At the r²SCAN level, BaB₂Se₆ in Cmce, No. 64 shows a cell volume V of 923.8 Å³ and a number of formula units Z of 4.
At the PBEsol level, Nb₂RuB₂ in P4/mnc, No. 128 shows a unit cell volume (Z = 4) of 233.0 Å³.
According to PET-OMat-S (machine-learned potential), Zr₃Ni₂PdAl₃ in P6̄2m, No. 189 has a unit cell volume (9 atoms) of 150.5 Å³.
According to MACE-MPA-0 (machine-learned potential), Na₂LiO₃ in Cm, No. 8 has a volume of the conventional unit cell (Z = 4) of 319.1 Å³ and a volume per atom of 13.29 Å³.
At the optB88-vdW level, Cs₂HfCl₄Br₂ in C2/m, No. 12 shows a cell volume V of 576.5 Å³, a number of formula units Z of 2 and a volume per atom of 32.03 Å³.
According to SCAN, La₂RuIrO₇ in Imma, No. 74 has a unit cell volume of 573.3 Å³ and a number of atoms in the cell of 44.
According to r²SCAN, La₃Sc in Pm3̄m, No. 221 has a unit cell volume (4 atoms) of 135.2 Å³.
According to HSE06, BaCa₂PBi in P4mm, No. 99 has a volume of the conventional unit cell of 193.4 Å³ and a number of formula units Z of 1.
According to PBEsol, Mg₃S₂Se in P3m1, No. 156 has a unit cell volume (Z = 2) of 284.0 Å³.
According to PBE, Li₃PS₂Se₂ in P4̄2₁m, No. 113 has a unit cell volume (Z = 2) of 346.4 Å³.
At the HSE06 level, Pt₂CuLi in Fm3̄m, No. 225 shows a conventional cell volume of 210.2 Å³ and a number of formula units Z of 4.
At the r²SCAN level, Rb₄InHf₂SnTaO₁₂ in P3m1, No. 156 shows a unit cell volume (Z = 1) of 300.1 Å³ and a volume per atom of 14.29 Å³.
At the PET-OMAD-S (machine-learned potential) level, TaNb₂C₃ in I4/mmm, No. 139 shows a cell volume V (Z = 2) of 132.0 Å³.
At the r²SCAN+D3(BJ) level, HfTiSe₂Te₂ in P3m1, No. 156 shows a cell volume V (6 atoms) of 157.8 Å³.
According to MACE-MPA-0 (machine-learned potential), MnRu₂Bi in Immm, No. 71 has a volume of the conventional unit cell (8 atoms) of 128.2 Å³ and a volume per atom of 16.02 Å³.
According to r²SCAN+rVV10, Sc₂GeN in P6₃/mmc, No. 194 has a volume of the unit cell (Z = 2) of 121.8 Å³.
According to r²SCAN, Pb7CuSn24Te32 in R3m has a volume of the unit cell (hexagonal axes, 192 atoms) of 6397 Å³ and a volume per atom of 33.32 Å³.
According to PBE, ScAl₃N₄ in Pm3̄m, No. 221 has a conventional cell volume of 75.11 Å³ and a number of formula units Z of 1.
According to GFN1-xTB (tight binding), Sn₂Ge₃Si₃ in P3m1, No. 156 has a volume of the unit cell of 200.9 Å³, a number of formula units Z of 1 and a volume per atom of 25.11 Å³.
At the rev-vdW-DF2 level, 4H-tin disulfide shows a cell volume V (6 atoms) of 138.4 Å³.
According to PET-OMat-S (machine-learned potential), Rb₄SbAsSn₂H₂ in Pm, No. 6 has a unit cell volume (Z = 1) of 346.4 Å³.
At the r²SCAN+U level, Mg11CoMo12O48 in C2 shows a volume of the conventional unit cell of 5178 Å³, a number of atoms in the cell of 144 and a volume per atom of 35.96 Å³.
At the PBEsol level, Rb₂Cd₂SSe₂ in C2/m, No. 12 shows a unit cell volume of 428.1 Å³ and a number of formula units Z of 2.
At the MACE-MPA-0 (machine-learned potential) level, Mg3Ru2 in P4132 shows a unit-cell volume (Z = 4) of 337.6 Å³.